First-principles data

NbTaN2 [P-3m1, No. 164] was studied in r2SCAN meta-GGA, where its volume of the unit cell equals 85.76 Å³ and its number of formula units Z equals 2.

HgZnSeTe [P3m1] was studied in r2SCAN meta-GGA, where its volume of the unit cell equals 115.8 Å³, its number of formula units Z equals 1 and its volume per atom equals 28.96 Å³.

Within PET-OMAD-S (machine-learned potential), SnAg2Cu3 [Amm2, No. 38] is found to have a volume of the unit cell (12 atoms) of 178.4 Å³.

Within MACE-MPA-0 (machine-learned potential), SnBa4SiO8 [Pm, No. 6] is found to have a volume of the unit cell of 274.0 Å³ and a number of formula units Z of 1.

Within DFT (PBEsol), ZnNa2O2 [R-3m, No. 166] (remark: doubtful: two programs disagree under PBEsol) is found to have a volume of the unit cell (hexagonal axes) of 225.6 Å³ and a number of formula units Z of 3.

B2O3 [P21/m, No. 11] was studied in r2SCAN meta-GGA, where its volume of the unit cell equals 284.4 Å³, its number of formula units Z equals 8 and its volume per atom equals 7.110 Å³.

Within vdW-DF2, FeRhCaP2 [I-4m2, No. 119] (remark: doubtful: it relaxed to a cell whose proportions differ from the given one's by over 8%) is found to have a volume of the unit cell of 177.2 Å³ and a number of atoms in the cell of 10.

In2Al5Sb4As3 [R3m] was studied in r2SCAN+SOC, where its volume of the unit cell (hexagonal axes, Z = 3) equals 1182 Å³.

Within DFT (PBE), Fe3Co2Si3 [P63/mcm] is found to have a volume of the unit cell (Z = 2) of 179.8 Å³.

Within r2SCAN meta-GGA, Ag6YCa [Pm-3, No. 200] is found to have a volume of the unit cell (Z = 1) of 162.0 Å³.

Within r2SCANh, TiSrN2 [I-42d, No. 122] is found to have a volume of the unit cell of 247.7 Å³, a number of formula units Z of 4 and a volume per atom of 15.48 Å³.

Within PET-OMat-S (machine-learned potential), Pd4Te [Fdd2, No. 43] is found to have a volume of the unit cell of 675.0 Å³ and a number of formula units Z of 8.

Within MACE-MPA-0 (machine-learned potential), tetragonal TlInTe2 [I4/mcm] is found to have a volume of the unit cell (Z = 4) of 560.5 Å³ and a volume per atom of 35.03 Å³.

Sn2ZnCdK4 [Cm, No. 8] was studied in r2SCAN meta-GGA, where its volume of the unit cell equals 1759 Å³ and its number of formula units Z equals 6.

Pd5Ti2Zr [Imm2, No. 44] was studied in PET-OMAD-S (machine-learned potential), where its volume of the unit cell equals 504.3 Å³ and its number of atoms in the cell equals 32.

IrSc2Ge2 [C2/m, No. 12] was studied in r2SCAN meta-GGA, where its volume of the unit cell (Z = 4) equals 362.4 Å³.